First-principles data

Crystal  Symmetry  Method  Result
CsMnPdF6  P41  r²SCAN+rVV10  unit-cell volume 584.6 Å³; number of atoms in the cell 36; volume per atom 16.24 Å³
orthorhombic FeCl3  Pnma  r²SCAN+rVV10  cell volume (Z = 4) 376.2 Å³
tetragonal BaZnSb8  P4/nmm  r²SCAN+rVV10  cell volume V 585.8 Å³; number of atoms in the cell 20
SrCrF4  Cmc21  r²SCAN+rVV10  cell volume (24 atoms) 348.0 Å³; volume per atom 14.50 Å³
tetragonal TlSr8Al11O24Se2  P-4  hybrid DFT (HSE06)  cell volume V 825.7 Å³; number of atoms in the cell 46; volume per atom 17.95 Å³
monoclinic Ba2ZnCd3O6  C2  r²SCAN+D3(BJ)-ATM  cell volume V (24 atoms) 365.9 Å³
Sr2Zr7O16  R-3  DFT (r2SCAN)  conventional cell volume (hexagonal axes) 957.0 Å³; number of formula units Z 3
rhombohedral NaLuTe2  R-3m  DFT (r2SCAN)  unit cell volume (hexagonal axes, Z = 3) 367.8 Å³
monoclinic CdSbBr  P21/m  rev-vdW-DF2  cell volume (6 atoms) 184.6 Å³
rhombohedral Cs2Rb2BeAs2  R-3m  DFT-PBEsol  cell volume (hexagonal axes, 21 atoms) 830.8 Å³; volume per atom 39.56 Å³
NbFe6Ge6  P6/mmm  SevenNet-0 (machine-learned potential)  unit cell volume 177.2 Å³; number of atoms in the cell 13
trigonal LiMgHfH5  P3m1  DFT (r2SCAN)  unit cell volume (8 atoms) 74.48 Å³